AlGaNP (Pmm2) / PBE / unit cell volume 62.05 Å³ / number of atoms in the cell 4
WCrN2 (Amm2) / r2SCAN / conventional cell volume 81.36 Å³ / number of atoms in the cell 8 / volume per atom 10.17 Å³
Cu6CsP2 (P4/mmm) / PBE / cell volume V 166.1 Å³ / number of atoms in the cell 9 / volume per atom 18.46 Å³
FeGe2SeTe2 (P3m1) / PBEsol (remark: not the ground state) / volume of the unit cell 132.3 Å³ / number of formula units Z 1
Zn4LaCd (P4/mmm) / r2SCAN / volume of the unit cell 114.9 Å³ / number of atoms in the cell 6 / volume per atom 19.15 Å³
InZn3N3 (P2) / r2SCAN / conventional cell volume 720.7 Å³ / number of atoms in the cell 56
SnSc2GeO7 (Cm) / HSE06 / unit cell volume 293.7 Å³ / number of formula units Z 2 / volume per atom 13.35 Å³
Pd3Ca4H9 (Immm) / r²SCAN+rVV10 / conventional cell volume 369.3 Å³ / number of atoms in the cell 32 / volume per atom 11.54 Å³
Sn4SSe2Te (Cmmm) / LDA / cell volume 425.1 Å³ / number of atoms in the cell 16
orthorhombic HfSrO3 (Pnma) / r2SCAN / cell volume V 273.1 Å³ / number of atoms in the cell 20 / volume per atom 13.65 Å³
Ti5SiN8 (F-43m) / PET-MAD-S 1.6 (machine-learned potential) / volume of the unit cell (Z = 4) 582.1 Å³ / volume per atom 10.39 Å³
Ca6SiGeO2 (Fm-3m) / MACE-MPA-0+D3(BJ) (machine-learned potential) / cell volume 838.6 Å³ / number of formula units Z 4